We ran r2SCAN+rVV10 on In3SbSe3 (Pm) and found that its magnetic moment is 0.00 μB per formula unit.

We ran r²SCAN on Sc4TeS5 (C2) and found that its magnetic moment is 0.00 μB per formula unit.